Simulation summary

| compound | symmetry | theory | remark | result |
|---|---|---|---|---|
| Co3BaO6 | Cmcm | DFT-r2SCAN | - | unit cell volume (Z = 4) 504.0 Å³; volume per atom 12.60 Å³ |
| Li2SiS3 | Imm2 | DFT-PBEsol | - | unit cell volume (12 atoms) 230.1 Å³ |
| CoNiCu | P4/nmm | DFT-PBEsol | - | unit cell volume (6 atoms) 64.01 Å³ |
| Fe3MoLu2 | R-3m | DFT-PBEsol | - | unit cell volume (hexagonal axes, 18 atoms) 275.2 Å³ |
| HgCd5Te6 | P-3m1 | MACE-MPA-0 (machine-learned potential) | - | unit cell volume (Z = 1) 349.3 Å³ |
| AuCuNi8 | C2/m | PET-OMat-S (machine-learned potential) | - | unit cell volume 232.4 Å³; number of atoms in the cell 20 |
| Ag7AsS6 | P213 | HSE06+D3 | - | unit cell volume 1101 Å³; number of atoms in the cell 56; volume per atom 19.66 Å³ |
| MgCd2PbSSe3 | Pm | DFT-PBEsol | - | unit cell volume (8 atoms) 221.6 Å³; volume per atom 27.70 Å³ |
| TaNbC2 | P-6m2 | DFT-PBEsol | - | unit cell volume (4 atoms) 51.55 Å³; volume per atom 12.89 Å³ |
| SrAg2SnO4 | C2/c | DFT-r2SCAN | - | unit cell volume 520.3 Å³; number of formula units Z 4 |
| ScY2ZnN | P4/mmm | SevenNet-l3i5 (machine-learned potential) | - | unit cell volume (Z = 1) 101.5 Å³ |
| WSSe | P3m1 | PBE+D3(BJ) | - | unit cell volume 223.1 Å³; number of formula units Z 4 |
| RbCsO | P2_1/m | r2SCAN+rVV10 | - | unit cell volume (6 atoms) 166.1 Å³ |
| HPO3 | P2_12_12_1 | r2SCAN+rVV10 | - | unit cell volume (Z = 4) 214.0 Å³ |
| Sc4PS4 | I4/m | DFT-r2SCAN | - | unit cell volume 357.7 Å³; number of formula units Z 2; volume per atom 19.87 Å³ |
| AlB4As5 | R3m | GFN1-xTB (tight binding) | - | unit cell volume (hexagonal axes) 437.7 Å³; number of atoms in the cell 30; volume per atom 14.59 Å³ |
| NbY | Cm | MACE-MPA-0 (machine-learned potential) | doubtful: it relaxed to a cell whose proportions differ from the given one's by over 8% | unit cell volume (12 atoms) 296.5 Å³; volume per atom 24.71 Å³ |
| AlGa2InO6 | Cm | MACE-MPA-0 (machine-learned potential) | - | unit cell volume 231.8 Å³; number of formula units Z 2; volume per atom 11.59 Å³ |
| TiGeMoS4 | P1 | r2SCAN+rVV10 | - | unit cell volume (Z = 9) 1203 Å³; volume per atom 19.09 Å³ |
| antifluorite Na2Se | Fm-3m | PW91 | - | unit cell volume (Z = 4) 324.0 Å³; volume per atom 27.00 Å³ |
| Cr2SeCl2 | P-3m1 | r2SCAN+rVV10 | - | unit cell volume 101.8 Å³; number of atoms in the cell 5 |
| scandium orthoaluminate | R3m | DFT-PBE | - | unit cell volume (hexagonal axes, 15 atoms) 159.3 Å³ |
| IrFeBa3O7 | I4mm | r2SCAN+U | - | unit cell volume 352.3 Å³; number of formula units Z 2 |
| Ga5Ir2Ba | Immm | optPBE-vdW | - | unit cell volume (16 atoms) 331.5 Å³ |